crystal	symmetry	method	result
Hg3TeS2	Fdd2	r2SCAN+rVV10	D_calc 7.74 g/cm3; E_hull (compound itself excluded from the hull) 45 meV per atom; energy of cohesion 1.98 eV/atom
CaPb2Bi2	R-3m	r2SCAN	D_calc 8.26 g/cm3; E_hull (compound itself excluded from the hull) -15 meV per atom; energy of cohesion 2.84 eV/atom; D(EF) 0.06 per eV per atom